DFT results

CuPt4Mg5 (space group P4/mmm, tetragonal) by r2SCAN meta-GGA → imaginary dielectric function ε_2 (interband only) at 0.5 eV 75, imaginary dielectric function ε_2 (interband only) at 0.75 eV 37, imaginary dielectric function ε_2 (interband only) at 1 eV 26, imaginary dielectric function ε_2 (interband only) at 1.25 eV 23, imaginary dielectric function ε_2 (interband only) at 1.5 eV 20, imaginary dielectric function ε_2 (interband only) at 2 eV 15
Ba3Ag4In4 (space group C2/m) by r2SCAN meta-GGA → imaginary dielectric function ε_2 (interband only) at 3 eV 6.9, imaginary dielectric function ε_2 (interband only) at 5 eV 4.4
SnPd6Ba2Ge (space group C2/m, monoclinic) by r2SCAN meta-GGA → imaginary dielectric function ε_2 (interband only) at 0.5 eV 32, imaginary dielectric function ε_2 (interband only) at 0.75 eV 23, imaginary dielectric function ε_2 (interband only) at 1 eV 19, imaginary dielectric function ε_2 (interband only) at 1.25 eV 17, imaginary dielectric function ε_2 (interband only) at 1.5 eV 17, imaginary dielectric function ε_2 (interband only) at 2 eV 16
CaInP (space group P4/nmm) by r²SCAN+rVV10 → imaginary dielectric function ε_2 (interband only) at 0.5 eV 6.4, imaginary dielectric function ε_2 (interband only) at 0.75 eV 9.0, imaginary dielectric function ε_2 (interband only) at 1 eV 11, imaginary dielectric function ε_2 (interband only) at 1.25 eV 11, imaginary dielectric function ε_2 (interband only) at 1.5 eV 9.4, imaginary dielectric function ε_2 (interband only) at 2 eV 8.4
Bi2Ga2In5 (space group Cmce, orthorhombic) by r²SCAN+rVV10 → imaginary dielectric function ε_2 (interband only) at 3 eV 11, imaginary dielectric function ε_2 (interband only) at 5 eV 2.3
CoRuAl2 (space group P4/mmm) by r2SCAN meta-GGA → imaginary dielectric function ε_2 (interband only) at 3 eV 10, imaginary dielectric function ε_2 (interband only) at 5 eV 4.4
BiIn2Pd8 (space group P4/mmm, tetragonal) by r2SCAN meta-GGA → imaginary dielectric function ε_2 (interband only) at 0.5 eV 32, imaginary dielectric function ε_2 (interband only) at 0.75 eV 38, imaginary dielectric function ε_2 (interband only) at 1 eV 56, imaginary dielectric function ε_2 (interband only) at 1.25 eV 49, imaginary dielectric function ε_2 (interband only) at 1.5 eV 38, imaginary dielectric function ε_2 (interband only) at 2 eV 22
BiCu2BaSb (space group P4/nmm, tetragonal) by r²SCAN+rVV10 → imaginary dielectric function ε_2 (interband only) at 3 eV 14, imaginary dielectric function ε_2 (interband only) at 5 eV 7.0
AuPt9Zr2 (space group P4/mmm, tetragonal) by r2SCAN meta-GGA → imaginary dielectric function ε_2 (interband only) at 3 eV 17, imaginary dielectric function ε_2 (interband only) at 5 eV 9.0
Zn2Ba3Ge4 (space group C2/m, monoclinic) by r2SCAN meta-GGA → imaginary dielectric function ε_2 (interband only) at 3 eV 12, imaginary dielectric function ε_2 (interband only) at 5 eV 7.4
In6Zn2RhZr2 (space group P4/mmm, tetragonal) by r2SCAN meta-GGA → imaginary dielectric function ε_2 (interband only) at 0.5 eV 20, imaginary dielectric function ε_2 (interband only) at 0.75 eV 23, imaginary dielectric function ε_2 (interband only) at 1 eV 30, imaginary dielectric function ε_2 (interband only) at 1.25 eV 22, imaginary dielectric function ε_2 (interband only) at 1.5 eV 22, imaginary dielectric function ε_2 (interband only) at 2 eV 23
Ga10NiNd3 (space group Pmmm, orthorhombic) by r2SCAN meta-GGA → imaginary dielectric function ε_2 (interband only) at 0.5 eV 37, imaginary dielectric function ε_2 (interband only) at 0.75 eV 30, imaginary dielectric function ε_2 (interband only) at 1 eV 32, imaginary dielectric function ε_2 (interband only) at 1.25 eV 29, imaginary dielectric function ε_2 (interband only) at 1.5 eV 28, imaginary dielectric function ε_2 (interband only) at 2 eV 27
SrAg2Au4 (space group I4/mmm) by r2SCAN meta-GGA → imaginary dielectric function ε_2 (interband only) at 3 eV 6.0, imaginary dielectric function ε_2 (interband only) at 5 eV 4.4
Y5RuAu2 (space group Pbam) by r2SCAN meta-GGA → imaginary dielectric function ε_2 (interband only) at 3 eV 12, imaginary dielectric function ε_2 (interband only) at 5 eV 7.3
GaCaTeO5 (space group C2/c, monoclinic) by r2SCAN meta-GGA → imaginary dielectric function ε_2 (interband only) at 0.5 eV 6.3, imaginary dielectric function ε_2 (interband only) at 0.75 eV 1.4, imaginary dielectric function ε_2 (interband only) at 1 eV 0.60, imaginary dielectric function ε_2 (interband only) at 1.25 eV 0.41, imaginary dielectric function ε_2 (interband only) at 1.5 eV 0.17, imaginary dielectric function ε_2 (interband only) at 2 eV 0.01
AlGaAu2Ca (space group P4/nmm, tetragonal) by r2SCAN meta-GGA → imaginary dielectric function ε_2 (interband only) at 3 eV 4.5, imaginary dielectric function ε_2 (interband only) at 5 eV 5.4
WNbB3 (space group Cmcm, orthorhombic) by r2SCAN meta-GGA → imaginary dielectric function ε_2 (interband only) at 0.5 eV 76, imaginary dielectric function ε_2 (interband only) at 0.75 eV 73, imaginary dielectric function ε_2 (interband only) at 1 eV 63, imaginary dielectric function ε_2 (interband only) at 1.25 eV 57, imaginary dielectric function ε_2 (interband only) at 1.5 eV 39, imaginary dielectric function ε_2 (interband only) at 2 eV 23
Zn11ZrMg (space group C2/m, monoclinic) by r2SCAN meta-GGA → imaginary dielectric function ε_2 (interband only) at 0.5 eV 49, imaginary dielectric function ε_2 (interband only) at 0.75 eV 42, imaginary dielectric function ε_2 (interband only) at 1 eV 42, imaginary dielectric function ε_2 (interband only) at 1.25 eV 33, imaginary dielectric function ε_2 (interband only) at 1.5 eV 33, imaginary dielectric function ε_2 (interband only) at 2 eV 34
SnAg2Pd3 (space group Cmmm, orthorhombic) by r2SCAN meta-GGA → imaginary dielectric function ε_2 (interband only) at 3 eV 8.7, imaginary dielectric function ε_2 (interband only) at 5 eV 5.7
Rh4Ni2Sc2P (space group I4/mmm, tetragonal) by r2SCAN meta-GGA → imaginary dielectric function ε_2 (interband only) at 0.5 eV 23, imaginary dielectric function ε_2 (interband only) at 0.75 eV 18, imaginary dielectric function ε_2 (interband only) at 1 eV 31, imaginary dielectric function ε_2 (interband only) at 1.25 eV 44, imaginary dielectric function ε_2 (interband only) at 1.5 eV 39, imaginary dielectric function ε_2 (interband only) at 2 eV 28
Ba5Ga2Al3Ge (space group P-6m2) by r2SCAN meta-GGA → imaginary dielectric function ε_2 (interband only) at 0.5 eV 22, imaginary dielectric function ε_2 (interband only) at 0.75 eV 15, imaginary dielectric function ε_2 (interband only) at 1 eV 23, imaginary dielectric function ε_2 (interband only) at 1.25 eV 27, imaginary dielectric function ε_2 (interband only) at 1.5 eV 21, imaginary dielectric function ε_2 (interband only) at 2 eV 20
Zn16PdZr2 (space group R3m, rhombohedral) by r2SCAN meta-GGA → imaginary dielectric function ε_2 (interband only) at 3 eV 24, imaginary dielectric function ε_2 (interband only) at 5 eV 7.9
Ti4GaN2S (space group P-6m2, hexagonal) by r2SCAN meta-GGA → imaginary dielectric function ε_2 (interband only) at 3 eV 11, imaginary dielectric function ε_2 (interband only) at 5 eV 11
Sc3Au2Al (space group P4/mmm) by r2SCAN meta-GGA → imaginary dielectric function ε_2 (interband only) at 0.5 eV 50, imaginary dielectric function ε_2 (interband only) at 0.75 eV 34, imaginary dielectric function ε_2 (interband only) at 1 eV 26, imaginary dielectric function ε_2 (interband only) at 1.25 eV 22, imaginary dielectric function ε_2 (interband only) at 1.5 eV 20, imaginary dielectric function ε_2 (interband only) at 2 eV 15